DFT results

Calculations on Hf3ZrNi4Ga2BiSb (C2) with LDA (remark: doubtful: it includes the strain energy of another functional's geometry) yield an energy of mixing from Hf3ZrNi4Ga2Sb2 and Hf3ZrNi4Ga2Bi2 in the C2 structure of 2.281 meV/atom.